First-principles data

crystalline Os3Ti electrode on a-HfO2, with 4.5 interfacial O atoms per nm²; r2SCAN meta-GGA (remark: a learned potential made the glass; this method failed its lab check); metal gate effective work function: 4.427 eV
Al2CuIr2CrV2 in P-4m2; r2SCAN meta-GGA; magnetic moment: 0.00 μB per atom
CrVTa in Imma; r2SCAN meta-GGA; ⟨ε2^inter⟩ (800–2500 nm): 30
AlAgS2 in P3m1, +3% isotropic strain within the (0001) plane; DFT (PBEsol) (remark: without LO-TO splitting); highest optical phonon frequency at Γ: 418 cm-1
trirutile-type Ta2NiO6; PBEsol+U; frequency of the highest polar LO mode: 860 cm-1
Y4ScAs5 in I4/m; r2SCAN meta-GGA; K0: 83 GPa
CuW8 in I4/mmm; MACE-MPA-0 (machine-learned potential); frequency of the lowest Γ-point optical mode (negative values denote imaginary frequencies): 78.26 cm-1
LuCu6O8I in Fm-3m; r2SCAN meta-GGA; magnetic moment on the copper atom: 0.45 μB; magnetic moment on the iodine atom: 0.07 μB; magnetic moment on the oxygen atom: 0.14 μB